DFT results

- InSbSe3 (P3m1), sheet, 1 layer: r2SCAN+D3(BJ)-ATM cleavage energy 0.27 J/m²
- β-TeI, two-dimensional crystal, N = 2 layers: r2SCAN+D3(BJ) cleavage energy 0.25 J/m²
- CuAsF5 (C2/c), sheet, 1 layer: rVV10 (remark: not the ground state) cleavage energy 0.32 J/m²
- BiAsSe3 (No. 160), two-dimensional crystal, 1L: optB88-vdW cleavage energy 0.39 J/m²
- TiS3 (Cmcm), sheet, 3 layers: HSE06+D3 cleavage energy 0.28 J/m²
- SnZrO3 (R-3), sheet, 2 layers: r2SCAN+rVV10 cleavage energy 0.25 J/m²
- ordered GaSe0.5S0.5 (No. 6), two-dimensional crystal, N = 2 layers: MACE-MPA-0+D3(BJ) (machine-learned potential) cleavage energy 0.35 J/m²
- Sc2S3 (No. 164), two-dimensional crystal, N = 3 layers: HSE06+D3 cleavage energy 0.22 J/m²
- UO2F2 (No. 166), two-dimensional crystal, N = 3 layers: rVV10 cleavage energy 0.26 J/m²
- PbSnS2 (No. 14), two-dimensional crystal, N = 3 layers: r2SCAN+rVV10 cleavage energy 0.55 J/m²
- MgI2 (No. 166), two-dimensional crystal, N = 3 layers: r2SCAN+rVV10 cleavage energy 0.19 J/m²
- BaV2F12 (No. 1), two-dimensional crystal, N = 2 layers: PET-MAD-S 1.6+D3(BJ) (machine-learned potential) cleavage energy 0.16 J/m²